Within r²SCAN, Al2TaZr in Pnma is found to have a 44 component of the elastic stiffness tensor in Voigt notation of 111 GPa, a 55 component of the elastic stiffness tensor in Voigt notation of 84.2 GPa and a 66 component of the elastic stiffness tensor in Voigt notation of 105 GPa. C6H6 in Pbca (+2.25% biaxial strain in the (010) plane) was studied in r2SCAN+rVV10 (remark: doubtful), where its conduction-band effective mass equals 1.70 m₀. Within r2SCAN+rVV10, NbTe3 in P2_1/m is found to have a mean atoms-in-molecules (AIM) basin volume for Nb of 15.1 Å^3 and a mean atoms-in-molecules (AIM) basin volume for Te of 31.7 Å^3. ordered Zr0.75Ti0.25Si in Cm was studied in r²SCAN, where its formation energy from the elements equals -0.91 eV/atom. S3SeSn3 in P2_1/m was studied in r2SCAN+SOC (remark: The undoped crystal's own electrons and holes change the coefficient by 10 μV/K or more up to 10¹⁹ per cm³ at 300 K, up to 10²⁰ at 600 K and up to 10²⁰ at 900 K, and the second set's often at heavier doping and lower temperature too. Those values, of which some even have their sign reversed, hang on the overlap, and on giving electrons and holes the same relaxation time. r2SCAN can close a real gap. HSE06 gives these bands a gap of 0.20 eV), where its thermopower S (undoped, best-conducting direction, 300 K) equals 79 μV/K, its thermopower S (undoped, best-conducting direction, 600 K) equals 94 μV/K, its thermopower S (undoped, best-conducting direction, 900 K) equals 74 μV/K, its intrinsic Seebeck coefficient along the second most conductive axis at room temperature equals 13 μV/K, its intrinsic Seebeck coefficient along the second most conductive axis at 600 K equals -10 μV/K and its intrinsic Seebeck coefficient along the second most conductive axis at 900 K equals -4 μV/K. Within r²SCAN, Na3O6Tc2 in C2/m is found to have a shortest Tc–O distance of 1.98 Å and a shortest Na–O distance of 2.23 Å. Ni2O5PdSn in P1 was studied in r2SCAN+U+rVV10, where its formation energy from the elements equals -1.15 eV/atom. AuBaMg in P-62m was studied in r²SCAN, where its formation energy from the elements equals -0.56 eV/atom. Within HSE06, BiMnO2Cl in P21/m is found to have a highest Mn on-site moment magnitude within atom-centered spheres of 4.17 μB. BiHfTi3 in C2/m was studied in r²SCAN, where its 11 component of the elastic stiffness tensor in Voigt notation equals 165 GPa, its 12 component of the elastic stiffness tensor in Voigt notation equals 67.8 GPa, its 13 component of the elastic stiffness tensor in Voigt notation equals 64.0 GPa, its 22 component of the elastic stiffness tensor in Voigt notation equals 136 GPa, its 23 component of the elastic stiffness tensor in Voigt notation equals 90.8 GPa and its 33 component of the elastic stiffness tensor in Voigt notation equals 135 GPa. Au2MoTa3 in Amm2 was studied in PBEsol, where its bulk modulus B_0 equals 219 GPa. Al2Au8Mn in P-1 was studied in r²SCAN, where its elastic shear modulus equals 25.7 GPa, its E equals 72.2 GPa, its Poisson's coefficient ν equals 0.41, its mass per unit volume equals 14.7 g/cm3, its bulk modulus of elasticity equals 124 GPa and its elastic anisotropy (universal index) equals 1.7.